Compound  Functional  Unit cell volume (Z = 2) [Å³]
tetragonal Mn$_2$Ca$_3$O$_7$  r²SCAN+U  265.0